Simulation summary

We ran DFT (PBEsol) on rhombohedral AgCoW2Nb4 in R-3m (remark: another spin order may be lower) and found that its magnetic moment per formula unit is 1.02 μB.
When monoclinic YGdC2I2 in Cm is calculated with r2SCAN+rVV10, the magnetic moment per formula unit is 0.00 μB.
When RhMn in P4/mmm is calculated with DFT-LDA (remark: not the ground state), the magnetic moment per formula unit is 0.91 μB.
When tetragonal Ni3Co3FeMn in P4mm is calculated with AM05 (remark: another spin order may be lower), the magnetic moment per formula unit is 10.27 μB.
When Sr4Nb2O9 in P63/m is calculated with r2SCANh, the magnetic moment per formula unit is 0.00 μB.
We ran r2SCAN meta-GGA on cubic perovskite FeSrO3 in Pm-3m and found that its magnetic moment per formula unit is 4.0 μB.
We ran r2SCAN+D4 on tetragonal UAs2 in P4/nmm (remark: in its own antiferromagnetic order) and found that its magnetic moment per formula unit is 0.00 μB.
When hexagonal InMgDy in P-62m is calculated with r2SCAN meta-GGA (remark: 4f moments left out), the magnetic moment per formula unit is 0.00 μB.
We ran r2SCAN meta-GGA on orthorhombic NbZrP in Pnma and found that its magnetic moment per formula unit is 0.00 μB.
We ran r2SCAN meta-GGA on LiMgN in F-43m and found that its magnetic moment per formula unit is 0.00 μB.
We ran r2SCAN+rVV10 on tetragonal Ti3Cs2O7 in P-421m and found that its magnetic moment per formula unit is 0.00 μB.
When orthorhombic Ti2BaO5 in Cmm2 is calculated with r2SCAN meta-GGA, the magnetic moment per formula unit is 0.00 μB.